Computed values

| Compound | Symmetry | Method | Result |
|---|---|---|---|
| C6H5N2NaO6 | C2 | r2SCAN+rVV10 | electrons per atom (filled shells, C 2p) 2.5; band centre from the valence band top (filled shells, C 2p) -5.17 eV; electrons per atom (filled shells, O 2p) 4.5; band centre from the valence band top (filled shells, O 2p) -3.87 eV; electrons per atom (filled shells, N 2p) 1.8; band centre from the valence band top (filled shells, N 2p) -8.22 eV |
| Rb2Y4Cu4S9 | C2/m | r²SCAN | electrons per atom (filled shells, Rb 4p) 6.0; band centre from the valence band top (filled shells, Rb 4p) -10.84 eV; electrons per atom (filled shells, Y 4d) 1.9; electrons per atom (filled shells, Cu 3d) 9.7; band centre from the valence band top (filled shells, Cu 3d) -1.84 eV; electrons per atom (filled shells, S 3p) 4.9 |
| Mg2Si | P4/nmm | r²SCAN | electrons per atom (filled shells, Si 3p) 4.4; band centre from the Fermi level (filled shells, Si 3p) -2.35 eV |
| BaCu4VO17P4 | P4212 | r2SCAN+U | electrons per atom (filled shells, Ba 5p) 6.0; band centre from the valence band top (filled shells, Ba 5p) -11.11 eV; electrons per atom (filled shells, Cu 3d) 9.2; band centre from the valence band top (filled shells, Cu 3d) -4.29 eV; electrons per atom (filled shells, V 3d) 3.0; band centre from the valence band top (filled shells, V 3d) -3.31 eV |
| IrRhYSi2 | I-4m2 | r²SCAN | electrons per atom (filled shells, Si 3p) 2.8; band centre from the Fermi level (filled shells, Si 3p) -4.37 eV |
| Nb5Ir4Ga | P4/mmm | r²SCAN | electrons per atom (filled shells, Nb 4d) 4.2; band centre from the Fermi level (filled shells, Nb 4d) -2.60 eV; electrons per atom (filled shells, Ir 5d) 7.9; band centre from the Fermi level (filled shells, Ir 5d) -3.23 eV; electrons per atom (filled shells, Ga 4s) 1.0; band centre from the Fermi level (filled shells, Ga 4s) -6.98 eV |
| PtNi5Fe4 | C2/m | r²SCAN | electrons per atom (filled shells, Fe 3d) 6.6; band centre from the Fermi level (filled shells, Fe 3d) -3.25 eV; electrons per atom (filled shells, Ni 3d) 8.8; band centre from the Fermi level (filled shells, Ni 3d) -2.39 eV; electrons per atom (filled shells, Pt 5d) 9.1; band centre from the Fermi level (filled shells, Pt 5d) -4.18 eV |
| Ga4Nb2La | I4/mmm | r²SCAN | electrons per atom (filled shells, La 5d) 2.3; band centre from the Fermi level (filled shells, La 5d) -2.29 eV; electrons per atom (filled shells, La 4f) 0.1; band centre from the Fermi level (filled shells, La 4f) -1.62 eV; electrons per atom (filled shells, Nb 4d) 4.3; band centre from the Fermi level (filled shells, Nb 4d) -1.66 eV |
| Pd2Ni2Hf3As4 | Pm | r²SCAN | electrons per atom (filled shells, As 4s) 1.5; band centre from the Fermi level (filled shells, As 4s) -12.30 eV; electrons per atom (filled shells, As 4p) 3.8; band centre from the Fermi level (filled shells, As 4p) -4.42 eV |
| Au8Pt4Ca | I4/mmm | r²SCAN | electrons per atom (filled shells, Pt 5d) 9.1; band centre from the Fermi level (filled shells, Pt 5d) -2.89 eV; electrons per atom (filled shells, Au 5d) 9.7; band centre from the Fermi level (filled shells, Au 5d) -4.09 eV |
| VSnCa2O6 | P21/c | r2SCAN+U | electrons per atom (filled shells, Sn 5s) 0.6; band centre from the valence band top (filled shells, Sn 5s) -7.83 eV; electrons per atom (filled shells, Sn 5p) 0.9; band centre from the valence band top (filled shells, Sn 5p) -5.27 eV; electrons per atom (filled shells, V 3d) 2.9; band centre from the valence band top (filled shells, V 3d) -3.60 eV |
| In3BiSr2O8 | R3m | r²SCAN | electrons per atom (filled shells, In 5p) 0.7; band centre from the valence band top (filled shells, In 5p) -2.92 eV; electrons per atom (filled shells, O 2p) 5.0; band centre from the valence band top (filled shells, O 2p) -2.01 eV |
| CuPO4 | I-4 | r²SCAN | electrons per atom (filled shells, Cu 3d) 9.0; band centre from the valence band top (filled shells, Cu 3d) -2.86 eV; electrons per atom (filled shells, P 3p) 1.0; band centre from the valence band top (filled shells, P 3p) -5.40 eV; electrons per atom (filled shells, O 2p) 5.0; band centre from the valence band top (filled shells, O 2p) -3.27 eV |
| Au5Ca2Si2 | P4/mmm | r²SCAN | electrons per atom (filled shells, Au 5d) 9.7; band centre from the Fermi level (filled shells, Au 5d) -5.17 eV; electrons per atom (filled shells, Si 3p) 3.3; band centre from the Fermi level (filled shells, Si 3p) -4.21 eV |
| BiAg5S4 | Pmmn | r²SCAN | electrons per atom (filled shells, Ag 4d) 9.8; band centre from the valence band top (filled shells, Ag 4d) -4.01 eV; electrons per atom (filled shells, Bi 6s) 1.9; band centre from the valence band top (filled shells, Bi 6s) -10.95 eV; electrons per atom (filled shells, Bi 6p) 2.3; electrons per atom (filled shells, S 3p) 4.8 |
| Cs2ThN6O18 | P21/c | r²SCAN | electrons per atom (filled shells, N 2p) 1.8; band centre from the valence band top (filled shells, N 2p) -7.37 eV; electrons per atom (filled shells, O 2p) 4.4; band centre from the valence band top (filled shells, O 2p) -2.76 eV |
| Ga6Zr2Y | P6/mmm | r²SCAN | electrons per atom (filled shells, Ga 4p) 2.3; band centre from the Fermi level (filled shells, Ga 4p) -3.42 eV |
| CrMn4S8 | R-3m | r²SCAN | electrons per atom (filled shells, Mn 3d) 5.2; band centre from the Fermi level (filled shells, Mn 3d) -3.98 eV; electrons per atom (filled shells, Cr 3d) 4.7; band centre from the Fermi level (filled shells, Cr 3d) -3.07 eV; electrons per atom (filled shells, S 3p) 4.7; band centre from the Fermi level (filled shells, S 3p) -3.81 eV |
| AlInSr6 | I4/mmm | r²SCAN | electrons per atom (filled shells, In 5s) 1.7; band centre from the Fermi level (filled shells, In 5s) -5.16 eV; electrons per atom (filled shells, In 5p) 3.1; band centre from the Fermi level (filled shells, In 5p) -1.16 eV; electrons per atom (filled shells, Al 3p) 2.9; band centre from the Fermi level (filled shells, Al 3p) -1.10 eV |
| PbS | Cmcm | r2SCAN+rVV10 | electrons per atom (filled shells, Pb 6s) 1.9; band centre from the valence band top (filled shells, Pb 6s) -7.00 eV; electrons per atom (filled shells, Pb 6p) 1.6; electrons per atom (filled shells, S 3p) 4.7; band centre from the valence band top (filled shells, S 3p) -2.14 eV |
| YErO2Te | P21/m | r²SCAN | electrons per atom (filled shells, Te 5s) 1.7; band centre from the valence band top (filled shells, Te 5s) -10.51 eV; electrons per atom (filled shells, Te 5p) 4.8; band centre from the valence band top (filled shells, Te 5p) -1.94 eV |
| GaSrF6 | R-3m | r²SCAN | electrons per atom (filled shells, Ga 4s) 0.4; band centre from the Fermi level (filled shells, Ga 4s) -4.92 eV; electrons per atom (filled shells, Ga 4p) 0.5; band centre from the Fermi level (filled shells, Ga 4p) -3.01 eV; electrons per atom (filled shells, F 2p) 5.6; band centre from the Fermi level (filled shells, F 2p) -1.65 eV |
| NpUSr2N6 | C2/m | r²SCAN | electrons per atom (filled shells, U 6d) 2.2; band centre from the Fermi level (filled shells, U 6d) -3.08 eV; electrons per atom (filled shells, U 5f) 2.8; band centre from the Fermi level (filled shells, U 5f) -1.50 eV; electrons per atom (filled shells, Np 6d) 2.2; band centre from the Fermi level (filled shells, Np 6d) -3.28 eV |
| Fe2Ca2O7 | Imma | r2SCAN+U | electrons per atom (filled shells, Fe 3d) 5.6; band centre from the Fermi level (filled shells, Fe 3d) -5.57 eV; electrons per atom (filled shells, O 2p) 5.0; band centre from the Fermi level (filled shells, O 2p) -2.41 eV |